{"compound": "Cs6Ni5F16", "space_group": "Cmce", "method": "r2SCAN+U", "ΔHf [eV per atom]": -2.65}
{"compound": "Rb2LiAsO4", "space_group": "Cmc21", "system": "at a temperature of 300 K", "method": "r²SCAN", "lattice thermal conductivity κL of an individual 100 nm crystallite along the a axis [W/(m K)]": 1.1, "b-axis lattice thermal conductivity of a single 100 nm grain [W/(m K)]": 0.65, "lattice thermal conductivity κL of an individual 100 nm crystallite along the c axis [W/(m K)]": 0.91}
{"compound": "C10H12N4O2SZn", "space_group": "P-1", "method": "r2SCAN+rVV10", "average atomic basin volume of zinc from Bader analysis [Å³]": 10.6, "average atomic basin volume of carbon from Bader analysis [Å³]": 9.2, "average atomic basin volume of oxygen from Bader analysis [Å³]": 15.5, "average atomic basin volume of nitrogen from Bader analysis [Å³]": 13.3, "average atomic basin volume of hydrogen from Bader analysis [Å³]": 5.7, "average atomic basin volume of sulfur from Bader analysis [Å³]": 30.3}
{"compound": "Ca2PdAl7", "space_group": "P-4m2", "method": "r²SCAN", "ε2 at 0.5 eV excluding the intraband (Drude) term": 32, "ε2 at 0.75 eV excluding the intraband (Drude) term": 37, "ε2 at 1 eV excluding the intraband (Drude) term": 35, "ε2 at 1.25 eV excluding the intraband (Drude) term": 25, "ε2 at 1.5 eV excluding the intraband (Drude) term": 29, "ε2 at 2 eV excluding the intraband (Drude) term": 28}
{"compound": "orthorhombic TlAgTe (100)/orthorhombic PdF4 (010)", "method": "r2SCAN+rVV10", "shortest distance across the interface [angstrom]": 1.93}
{"compound": "trigonal Ti3O (0001)/hexagonal MoSe2 (0001) interface", "method": "r2SCAN+rVV10 with HSE06 band edges", "remark": "this method failed a lab check: a barrier's change between two metals on one substrate", "n-type Schottky barrier [eV]": 0.568, "p-type Schottky barrier [eV]": 0.833}
{"compound": "Cd2SiAs4", "space_group": "Pnma", "system": "O on As's site, site 4c at 0.1 0.25 0.96", "method": "r2SCAN with HSE06 band edges", "charge-state transition level (1+/1−) referenced to the VBM [eV]": 0.20, "charge-state transition level (1+/1−) under the CBM [eV]": 0.57}
{"compound": "YMn3Al4O12", "space_group": "Im-3", "method": "derived from the RPA on the spins' coupling (on r2SCAN+U's orbitals)", "RPA stabilisation of the most favourable antiparallel state with respect to the ferromagnet [meV per magnetic atom]": 12}